DFT results

| crystal | space group | system | method | remark | result |
|---|---|---|---|---|---|
| YAl₃Cl₁₂ | P3₁12, trigonal | - | r²SCAN+rVV10 shifted to the HSE06 gap | - | ordinary refractive index at 589 nm 1.65; refractive index for 589 nm light polarised parallel to the c-axis 1.64 |
| amorphous Al3O3N | - | C on O's site, mean over sites | HSE | this method failed its lab check in oxides; a learned potential made the glass | (-/2-) level relative to the valence band maximum 2.96 eV; (-/2-) level's depth below the conduction band minimum 1.61 eV; (2+/0) level relative to the valence band maximum 2.00 eV; (2+/0) level's depth below the conduction band minimum 2.57 eV; (+/-) level relative to the valence band maximum 2.39 eV; (+/-) level's depth below the conduction band minimum 2.18 eV |